Calculated properties

Crystal & Space group & System & experiment & Functional & Result \\
\hline
Y2NiCu3Ge4 & P-4m2 & - & - & r2SCAN & ρλ product along the least favorable axis 18.7 ×10⁻¹⁶ Ω m² \\
SnS(010) surface & Cmc2$_{1}$, no. 36 & Sn termination above S, from the bulk band edges & SnS (Pnma): surface ionisation energy = 4.71 eV (single crystal, 300 K, XPS) & HSE06 & surface ionization potential 4.80 eV \\
Li$_{5}$Ti$_{8}$O$_{16}$ & P1, no. 1 & - & - & r2SCAN & intermediate principal plasma energy normalized to the largest 0.89; solar-weighted absorptance of a planar surface 65 %; light transmittance τ$_{v}$ of a layer of thickness 10 nm under daylight illumination 73 %; plasmonic figure of merit −ε′/ε″ at 633 nm 0.00; optical reflectivity at a wavelength of 633 nm 30 %; absolute reflectance anisotropy between polarizations at 633 nm 46 points \\
HfFe$_{4}$Cu & F$\bar{4}$3m, no. 216 & - & - & r2SCAN & computed energy gap 0.00 eV \\
BiMgO(AsO$_{4}$) & P$\bar{1}$, no. 2 & p-type conduction & - & r2SCAN+SOC & thermoelectric power (TEP) at room temperature with doping of 1e+18 per cubic centimetre 637 μV/K; thermoelectric power (TEP) at room temperature with doping of 1e+19 per cubic centimetre 439 μV/K; thermoelectric power (TEP) at room temperature with doping of 1e+20 per cubic centimetre 247 μV/K; thermoelectric power (TEP) at room temperature with doping of 1e+21 per cubic centimetre 92 μV/K \\
SrPtZn$_{4}$ & P$\bar{6}$m2, no. 187 & - & - & r2SCAN & interband ε$_{2}$ at 3 eV 7.5; interband ε$_{2}$ at 5 eV 5.6 \\
Ca4N2S & Cmcm & electrons & - & HSE06+SOC & maximum S²σ/τ at 600 K for abs(S) ≥ 100 μV/K 6.1 ×10¹⁰ W/(m K² s); maximum S²σ/τ at 900 K for abs(S) ≥ 100 μV/K 12 ×10¹⁰ W/(m K² s) \\
Rb$_{2}$LiMoF$_{6}$ & Fm$\bar{3}$m, no. 225 & - & - & HSE06 & computed energy gap 4.47 eV \\